BiNiLa in F-43m, 600 K; r²SCAN; cubic-to-harmonic force ratio in percent at classical thermal displacements: 23; percentage contribution of four-phonon processes to the scattering of heat-carrying phonons: 31; wave-like tunneling share of κ_L in percent: 9
Ba2MgAs2 in Cmc21, at 300 K; r2SCAN+rVV10; cubic-to-harmonic force ratio in percent at classical thermal displacements: 18; percentage contribution of four-phonon processes to the scattering of heat-carrying phonons: 5; wave-like tunneling share of κ_L in percent: 4
TaYbSr2O6 in P2_1/c, 600 K; r²SCAN; cubic-to-harmonic force ratio in percent at classical thermal displacements: 22; percentage contribution of four-phonon processes to the scattering of heat-carrying phonons: 14; wave-like tunneling share of κ_L in percent: 32
ErSeO3Cl in Pnma, 300 K; r²SCAN; cubic-to-harmonic force ratio in percent at classical thermal displacements: 16; percentage contribution of four-phonon processes to the scattering of heat-carrying phonons: 20; wave-like tunneling share of κ_L in percent: 10
CaMnGe in P4/nmm, at 600 K; r²SCAN; cubic-to-harmonic force ratio in percent at classical thermal displacements: 25; percentage contribution of four-phonon processes to the scattering of heat-carrying phonons: 16; wave-like tunneling share of κ_L in percent: 4
RhTbO3 in Pnma, 300 K; r²SCAN; cubic-to-harmonic force ratio in percent at classical thermal displacements: 15; percentage contribution of four-phonon processes to the scattering of heat-carrying phonons: 19; wave-like tunneling share of κ_L in percent: 6
SnCu4P10 in R3m, 600 K; r²SCAN; cubic-to-harmonic force ratio in percent at classical thermal displacements: 24; percentage contribution of four-phonon processes to the scattering of heat-carrying phonons: 21; wave-like tunneling share of κ_L in percent: 18
PtInF6 in P-1, at 300 K; r²SCAN; cubic-to-harmonic force ratio in percent at classical thermal displacements: 21; percentage contribution of four-phonon processes to the scattering of heat-carrying phonons: 15; wave-like tunneling share of κ_L in percent: 6
half-Heusler NiLuSb, 600 K; r²SCAN; cubic-to-harmonic force ratio in percent at classical thermal displacements: 19; percentage contribution of four-phonon processes to the scattering of heat-carrying phonons: 10; wave-like tunneling share of κ_L in percent: 1
YMgCrS4 in Imma, at 300 K; r²SCAN; cubic-to-harmonic force ratio in percent at classical thermal displacements: 18; percentage contribution of four-phonon processes to the scattering of heat-carrying phonons: 8; wave-like tunneling share of κ_L in percent: 3
GaNiLa3S7 in P6_3, 600 K; r²SCAN; cubic-to-harmonic force ratio in percent at classical thermal displacements: 26; percentage contribution of four-phonon processes to the scattering of heat-carrying phonons: 8; wave-like tunneling share of κ_L in percent: 26
V3AsTe3 in P6_3/m, 600 K; r²SCAN; cubic-to-harmonic force ratio in percent at classical thermal displacements: 25; percentage contribution of four-phonon processes to the scattering of heat-carrying phonons: 6; wave-like tunneling share of κ_L in percent: 7
PtCu2Y2SrBa2O10 in C2/m, 300 K; r²SCAN; cubic-to-harmonic force ratio in percent at classical thermal displacements: 16; percentage contribution of four-phonon processes to the scattering of heat-carrying phonons: 8; wave-like tunneling share of κ_L in percent: 10
TiMnTeO6 in P-31c, 600 K; r2SCAN+U; cubic-to-harmonic force ratio in percent at classical thermal displacements: 19; percentage contribution of four-phonon processes to the scattering of heat-carrying phonons: 11; wave-like tunneling share of κ_L in percent: 18
K2Mn3V2O11C in P6_3/m, 300 K; r2SCAN+U; cubic-to-harmonic force ratio in percent at classical thermal displacements: 16; percentage contribution of four-phonon processes to the scattering of heat-carrying phonons: 13; wave-like tunneling share of κ_L in percent: 21
Zn2Fe3CrO8 in R-3m, at 600 K; r2SCAN+U; cubic-to-harmonic force ratio in percent at classical thermal displacements: 23; percentage contribution of four-phonon processes to the scattering of heat-carrying phonons: 9; wave-like tunneling share of κ_L in percent: 6
MoTiCu6Se8 in P-42m, 300 K; r²SCAN; cubic-to-harmonic force ratio in percent at classical thermal displacements: 20; percentage contribution of four-phonon processes to the scattering of heat-carrying phonons: 9; wave-like tunneling share of κ_L in percent: 2
nickel orthogermanate in Fd-3m, 600 K; r2SCAN+U; cubic-to-harmonic force ratio in percent at classical thermal displacements: 22; percentage contribution of four-phonon processes to the scattering of heat-carrying phonons: 7; wave-like tunneling share of κ_L in percent: 4
τ-boride Al3Co20B6, 600 K; r²SCAN; cubic-to-harmonic force ratio in percent at classical thermal displacements: 23; percentage contribution of four-phonon processes to the scattering of heat-carrying phonons: 7; wave-like tunneling share of κ_L in percent: 11
cobalt metaborate in C2/c, 300 K; r2SCAN+U; cubic-to-harmonic force ratio in percent at classical thermal displacements: 11; percentage contribution of four-phonon processes to the scattering of heat-carrying phonons: 8; wave-like tunneling share of κ_L in percent: 3
Zn2SeS in P-4m2, 300 K; r²SCAN; cubic-to-harmonic force ratio in percent at classical thermal displacements: 21; percentage contribution of four-phonon processes to the scattering of heat-carrying phonons: 14; wave-like tunneling share of κ_L in percent: 0.00
BaAs2O6 in C2/c, 300 K; r²SCAN; cubic-to-harmonic force ratio in percent at classical thermal displacements: 13; percentage contribution of four-phonon processes to the scattering of heat-carrying phonons: 7; wave-like tunneling share of κ_L in percent: 6
SnPtF6 in C2/m, 300 K; r2SCAN+rVV10; cubic-to-harmonic force ratio in percent at classical thermal displacements: 19; percentage contribution of four-phonon processes to the scattering of heat-carrying phonons: 23; wave-like tunneling share of κ_L in percent: 10
Lu2CaO4 in Fd-3m, 300 K; r²SCAN; cubic-to-harmonic force ratio in percent at classical thermal displacements: 16; percentage contribution of four-phonon processes to the scattering of heat-carrying phonons: 3; wave-like tunneling share of κ_L in percent: 3